First-principles data

Formula & Space group & Theory & Result \\
\hline
Zn3Ta14S24 & P1 & DFT (r2SCAN) & theoretical band gap with spin-orbit coupling 0.00 eV \\
GaS monolayer/PdBi2 interface & - & r²SCAN+rVV10 & unrelaxed work of separation 0.263 J/m²; spacing 3.601 Å; work function of the contact 3.839 eV; change of vacuum level on adding the sheet 0.070 eV \\
Ir4Zn5 & I4/mmm, no. 139 & DFT (r2SCAN) & electrons per atom (filled shells, Ir 5d) 8.3; band centre from the Fermi level (filled shells, Ir 5d) -2.95 eV; electrons per atom (filled shells, Zn 3d) 10; band centre from the Fermi level (filled shells, Zn 3d) -7.52 eV \\
Y12Ni6Bi & Im-3 & DFT (r2SCAN) & net moment 0.07 μB per atom \\